formula, symmetry, case, method, result
InAuBa, #187, in the BaPdIn lattice, SG4, in-plane ρλ product 16.46 10⁻¹⁶ Ω m²; c-axis resistivity–mean free path product 12.77 10⁻¹⁶ Ω m²
SnTa2Mg, #123, in the MgZr2Sn lattice, r2SCAN, in-plane ρλ product 19.66 10⁻¹⁶ Ω m²; c-axis resistivity–mean free path product 12.89 10⁻¹⁶ Ω m²
SnTiHf, #107, -, r2SCAN, in-plane ρλ product 37.67 10⁻¹⁶ Ω m²; c-axis resistivity–mean free path product 16.73 10⁻¹⁶ Ω m²
Y2HfN3, P-3m1, -, PBEsol, in-plane ρλ product 14.51 10⁻¹⁶ Ω m²; c-axis resistivity–mean free path product 18.95 10⁻¹⁶ Ω m²; νH 0.207; longitudinal wave speed cL in a polycrystal 6.965 km/s; shear sound speed (polycrystalline) 4.235 km/s; Debye temperature ΘD from the average sound velocity 590.4 K